Computed values

* Au5In4Sn (space group I4/m): DFT (r2SCAN) Au 5d partial density of states at the Fermi level per eV per Au atom 0.069, In 5s partial density of states at the Fermi level per eV per In atom 0.14, In 5p partial density of states at the Fermi level per eV per In atom 0.35, Sn 5s partial density of states at the Fermi level per eV per Sn atom 0.075, Sn 5p partial density of states at the Fermi level per eV per Sn atom 0.60
* La2Ag3InGa4 (space group P-4m2): DFT (r2SCAN) shortest Ag–Ga bond length 2.52 Å, shortest In–Ga bond length 2.74 Å, shortest La–Ga bond length 3.37 Å
* Mg3ZnV8O16 (space group C2), at T = 300 K: r²SCAN+U wavenumber below which modes carry 50% of the heat in a polycrystal with 100 nm grains 101 cm^-1, wavenumber below which modes carry 90% of the heat in a polycrystal with 100 nm grains 226 cm^-1
* CaCoCmO4 (space group I4mm): r²SCAN+U shortest Co–O bond length 1.87 Å, nearest-neighbour distance d(Cm–O) 2.28 Å, shortest Ca–O bond length 2.30 Å
* RbC4N5 (space group P21/c), electrons: r²SCAN+SOC (remark: The electrons are so heavy that they may hop rather than move in bands, which the calculation assumes) maximum power factor divided by relaxation time at 300 K 4.2 ×10¹⁰ W/(m K² s), maximum power factor divided by relaxation time at 600 K 4.2 ×10¹⁰ W/(m K² s), maximum power factor divided by relaxation time at 900 K 3.8 ×10¹⁰ W/(m K² s)
* Fm-3m Co2MnGa(110) on F-43m GaAs(110): r²SCAN+rVV10 with HSE06 band edges (remark: this method failed a lab check: a barrier's change between two metals on one substrate) n-type Schottky barrier height 0.437 eV, p-type Schottky barrier height 0.869 eV
* La2InGa2 (space group C2/m): DFT (r2SCAN) net magnetic moment μ 0.00 μB/atom
* Hg3Tl2S2 (space group Cmmm): r²SCAN+rVV10 shifted to the HSE06 gap theoretical blueshift of the absorption onset from the bandgap 1.07 eV, direct optical absorption onset E_onset at 10 μm⁻¹ 2.04 eV, direct absorption coefficient at 589 nm 16 per μm, limiting efficiency of a 0.5-micrometre-thick solar cell based on the direct absorption spectrum 9.7 %
* LaRu2GeC (space group Cmcm): DFT (r2SCAN) optical reflectivity R at 450 nm 47 %, optical reflectivity R at 550 nm 45 %, optical reflectivity R at 633 nm 49 %, optical reflectivity R at 650 nm 50 %
* La2Ni16In (space group R3m): DFT (r2SCAN) stiffness matrix element C11 247 GPa, stiffness matrix element C12 111 GPa, stiffness matrix element C13 94.5 GPa, stiffness matrix element C33 273 GPa, stiffness matrix element C44 54.8 GPa, stiffness matrix element C14 -4.3 GPa
* SrSn(010)/CaF2(111) interface: r²SCAN+rVV10 (remark: this method failed a lab check: work of separation) separation work 0.438 J/m^2
* Ta2Sn (space group I4/mmm): DFT (r2SCAN) G-modulus 92.0 GPa, elastic modulus 235 GPa, Poisson's ratio (μ) 0.28, theoretical density 14 g/cm³, bulk modulus 177 GPa, universal elastic anisotropy index 0.28